Calculated properties

Formula  Symmetry  Method  Remark  Result
VCrC  P-31m  DFT (r2SCAN)  -  conventional cell volume (18 atoms) 183.8 Å³
Cu2ZnZrSe4  I-42m  MACE-MPA-0 (machine-learned potential)  -  conventional cell volume (16 atoms) 382.5 Å³; volume per atom 23.91 Å³
HfCoNiGa  Imm2  DFT (r2SCAN)  doubtful: the cells may be in different spin or electronic states, so their differences needn't come from the stated change  conventional cell volume (8 atoms) 107.8 Å³
Na3BaHg2  P6/mmm  DFT (r2SCAN)  -  conventional cell volume 188.1 Å³; number of atoms in the cell 6
B2 TiRu  -  DFT (LDA)  -  conventional cell volume (Z = 1) 27.54 Å³
Ca4Au4AsP3  Imm2  hybrid DFT (HSE06)  -  conventional cell volume (24 atoms) 511.0 Å³
Pb2SSe  P4/nmm  rev-vdW-DF2  -  conventional cell volume 223.5 Å³; number of formula units Z 2
In4As3S  I-42m  r2SCAN+rVV10  -  conventional cell volume 458.4 Å³; number of formula units Z 2; volume per atom 28.65 Å³
MgCN2 (magnesium cyanamide)  Pnnm  DFT (r2SCAN)  -  conventional cell volume (8 atoms) 83.68 Å³; volume per atom 10.46 Å³
Sc2IrNi2Pt  C2/c  HISS  -  conventional cell volume 360.4 Å³; number of formula units Z 4
Ge2Si2C  R3m  DFT (r2SCAN)  -  conventional cell volume (hexagonal axes, 30 atoms) 507.7 Å³
RaCuCmS3  Cmcm  r2SCAN+rVV10  -  conventional cell volume (24 atoms) 582.5 Å³
C6H8O4  P-1  r2SCAN+D3(BJ)  -  conventional cell volume 157.5 Å³; number of formula units Z 1
Cs2PbSe2O8  R-3m  DFT (PBEsol)  -  conventional cell volume (hexagonal axes, 39 atoms) 689.9 Å³; volume per atom 17.69 Å³
NaH (sodium hydride)  Fm-3m  DFT (PBE)  -  conventional cell volume 112.7 Å³; number of formula units Z 4
Ag2AlGaTe4  I-4  MACE-MPA-0 (machine-learned potential)  -  conventional cell volume (16 atoms) 507.7 Å³
Al2HfSiSe4  P-3m1  hybrid DFT (HSE06)  -  conventional cell volume 435.5 Å³; number of formula units Z 2
MnZnF4  C2/c  DFT (PBEsol)  -  conventional cell volume 279.5 Å³; number of atoms in the cell 24; volume per atom 11.64 Å³
YZn4Al4P8  P3m1  DFT (r2SCAN)  -  conventional cell volume 338.1 Å³; number of atoms in the cell 17
Ca6Pb2NF  Fm-3m  DFT (LDA)  -  conventional cell volume 887.3 Å³; number of formula units Z 4; volume per atom 22.18 Å³
CdIn4P4Se  R3m  MACE-MPA-0 (machine-learned potential)  -  conventional cell volume (hexagonal axes, Z = 3) 816.1 Å³
Ti2MoPt  P4/mmm  DFT (r2SCAN)  -  conventional cell volume 62.34 Å³; number of formula units Z 1
In3BAs4  R3m  DFT (PBE)  -  conventional cell volume (hexagonal axes, 24 atoms) 624.9 Å³
KMoS  P63/m  DFT (r2SCAN)  -  conventional cell volume (Z = 6) 641.3 Å³; volume per atom 35.63 Å³